r2SCAN meta-GGA predicts that Ba6Si2Sb (Immm, no. 71) has a bulk resistivity times mean free path along the axis where the product is largest of 162 ×10⁻¹⁶ Ω m² and a charge-current spin polarization Pj of 9 %.
r2SCAN+rVV10 predicts that HfInTe2 (P-3m1, no. 164) has a bulk resistivity times mean free path along the axis where the product is largest of 32.9 ×10⁻¹⁶ Ω m².
r2SCAN meta-GGA predicts that Pd2Ge (P4/nmm, no. 129) has a bulk resistivity times mean free path along the axis where the product is largest of 45.0 ×10⁻¹⁶ Ω m².
r2SCAN meta-GGA gives Co6LaAs4 (P-6m2, no. 187) a bulk resistivity times mean free path along the axis where the product is largest of 57.1 ×10⁻¹⁶ Ω m².
r2SCAN meta-GGA predicts that GaRhZr4 (I422, no. 97) has a bulk resistivity times mean free path along the axis where the product is largest of 30.2 ×10⁻¹⁶ Ω m².
r2SCAN meta-GGA gives CuScAs2 (I4/mmm, no. 139) a bulk resistivity times mean free path along the axis where the product is largest of 139 ×10⁻¹⁶ Ω m².
r2SCAN meta-GGA predicts that Ni3Co2Ti4 (C2/m, no. 12) has a bulk resistivity times mean free path along the axis where the product is largest of 19.9 ×10⁻¹⁶ Ω m² and a charge-current spin polarization Pj of -2 %.
r2SCAN meta-GGA gives Sn2InPd2RhLa3 (Amm2, no. 38) a bulk resistivity times mean free path along the axis where the product is largest of 29.0 ×10⁻¹⁶ Ω m².
r2SCAN meta-GGA predicts that InCuPr (P-62m, no. 189) has a bulk resistivity times mean free path along the axis where the product is largest of 35.8 ×10⁻¹⁶ Ω m².
r2SCAN meta-GGA predicts that UNiSb2 (P4/nmm) has a bulk resistivity times mean free path along the axis where the product is largest of 57.5 ×10⁻¹⁶ Ω m².
r2SCAN meta-GGA predicts that Al2RhV2 (I4/mmm, no. 139) has a bulk resistivity times mean free path along the axis where the product is largest of 28.8 ×10⁻¹⁶ Ω m².
r2SCAN meta-GGA gives PdHf2P2 (P63/mmc, no. 194) a bulk resistivity times mean free path along the axis where the product is largest of 44.1 ×10⁻¹⁶ Ω m².